| Compound | Space group | Functional | Result |
|---|---|---|---|
| Ga2GeLi4Ni2 | P3m1 | r2SCAN | volume of the conventional unit cell (9 atoms) 113.2 Å³; volume per atom 12.58 Å³ |
| Ga7NiSr2 | P-4m2 | r2SCAN | volume of the conventional unit cell 199.0 Å³; number of atoms in the cell 10; volume per atom 19.90 Å³ |
| orthorhombic GePd | - | r2SCAN | unit cell volume (Z = 4) 129.2 Å³; volume per atom 16.15 Å³ |
| BaO6W2 | C2/m | r²SCAN+U | volume of the conventional unit cell (Z = 2) 281.9 Å³; volume per atom 15.66 Å³ |
| AuNbV | Cmmm | PET-OMat-S (machine-learned potential) | volume of the conventional unit cell (Z = 4) 197.1 Å³ |
| CdPS2Se | C2/m | rev-vdW-DF2 | unit cell volume (20 atoms) 469.0 Å³ |
| As2BaSc2 | I4/mmm | PBEsol | volume of the unit cell (Z = 2) 257.7 Å³ |
| Au2Cu2In3Sn | Pmm2 | PET-OMat-S (machine-learned potential) | unit cell volume 162.5 Å³; number of atoms in the cell 8 |
| HgZn3Se4 | Pmn21 | r²SCAN+rVV10 | cell volume V 382.2 Å³; number of atoms in the cell 16; volume per atom 23.89 Å³ |
| ZnCd3S4 | I-42m | r2SCAN | unit cell volume 381.2 Å³; number of atoms in the cell 16 |
| Sc2S2Se | R-3m | vdW-DF3-opt2 | unit cell volume (hexagonal axes) 331.1 Å³; number of formula units Z 3; volume per atom 22.07 Å³ |
| CsNaH2 | P4/nmm | r²SCAN+rVV10 | cell volume (8 atoms) 175.4 Å³ |
| HgSnSr | P63mc | r2SCAN | cell volume (6 atoms) 175.7 Å³; volume per atom 29.29 Å³ |
| ordered Zn0.75Hg0.25S | P-43m | WC | volume of the unit cell 165.3 Å³; number of atoms in the cell 8 |
| ClK2O6Y | Fm-3m | r2SCAN | unit cell volume 481.2 Å³; number of formula units Z 4; volume per atom 12.03 Å³ |
| AgGa5In | P4/mmm | r2SCAN | unit cell volume (Z = 1) 138.4 Å³ |